Computed values

lanthanum indium selenide (LaInSe2) (Amm2), holes | r2SCAN with spin–orbit coupling (remark: The undoped crystal's own electrons and holes change the coefficient by 10 μV/K or more up to 10¹⁸ per cm³ at 300 K, up to 10¹⁹ at 600 K and up to 10²⁰ at 900 K, and the second set's often at heavier doping and lower temperature too. Those values hang on the gap, and on giving electrons and holes the same relaxation time. r2SCAN usually makes a gap too narrow. HSE06 gives these bands a gap of 0.32 eV) | maximum power factor per unit relaxation time (PF/τ) for Seebeck magnitudes ≥ 100 μV/K at 300 K: 3.7 ×10¹⁰ W/(m K² s) | maximum power factor per unit relaxation time (PF/τ) for Seebeck magnitudes ≥ 100 μV/K at 600 K: 14 ×10¹⁰ W/(m K² s) | maximum power factor per unit relaxation time (PF/τ) for Seebeck magnitudes ≥ 100 μV/K at 900 K: 34 ×10¹⁰ W/(m K² s)
CdZn7Se8 (F-43m), holes | HSE06 with spin–orbit coupling | maximum power factor per unit relaxation time (PF/τ) for Seebeck magnitudes ≥ 100 μV/K at 300 K: 7.0 ×10¹⁰ W/(m K² s)